Crystal & Space group & Case & Theory & Remark & Result \\
\hline
Ca3Mg7Cu4 & C2/m, No. 12 & - & DFT (r2SCAN) & - & unscreened plasma energy of free electrons 4.70 eV; least unscreened plasma energy over polarisations 3.86 eV; lowest plasmon 10.77 eV; plasmonic quality −ε1/ε2 at 633 nm 2.4; sunlight absorbed by an opaque piece 18 %; daylight through a 10 nm film 42 % \\
CaLa5Au6 & Immm, No. 71 & - & DFT (r2SCAN) & - & wavelength (dip in reflectance) 720 nm; reflectance (dip in reflectance) 58 % \\
NbWFe4 & P63mc & (10-11) surface & DFT (r2SCAN) & - & surface energy 2.9 J/m2 \\
FePd9Au2 & P4/mmm & - & r²SCAN+SOC & - & magnetic anisotropy constant -0.73 MJ/m³; magnetic anisotropy energy -0.82 meV per magnetic atom \\
Cr2S3 & P-31c & - & DFT (r2SCAN) & - & rms displacement at 298 K (Cr, c) 0.073 Å; rms displacement at 298 K (Cr, perpendicular to c) 0.072 Å; rms displacement at 298 K (S, c) 0.080 Å; rms displacement at 298 K (S, perpendicular to c) 0.074 Å \\
CaBiO3 & P21/c, No. 14 & hole transport & r²SCAN+SOC & The undoped crystal's own electrons and holes change the coefficient by 10 μV/K or more up to 10¹⁹ per cm³ at 900 K, and the second set's often at heavier doping and lower temperature too. Those values hang on the gap, and on giving electrons and holes the same relaxation time. r2SCAN usually makes a gap too narrow. HSE06 gives these bands a gap of 1.44 eV & Seebeck coefficient at 600 K (doping 1e+18 per cm³) 697 μV/K; Seebeck coefficient at 600 K (doping 1e+19 per cm³) 500 μV/K; Seebeck coefficient at 600 K (doping 1e+20 per cm³) 302 μV/K; Seebeck coefficient at 600 K (doping 1e+21 per cm³) 112 μV/K \\
MgCd2WO6 & R3, No. 146 & - & GW (G0W0@HSE06) & doubtful: differences from other cells or methods may come from unequal k-meshes, smearings or other settings & computed smallest direct gap 4.251 eV \\
a-Si26.7Ca15.7O34.6N23 & - & - & r²SCAN+rVV10 & a learned potential made the glass & mean Born charge (Ca) 2.39 e; mean Born charge (N) -2.24 e; mean Born charge (O) -1.93 e; mean Born charge (Si) 3.04 e \\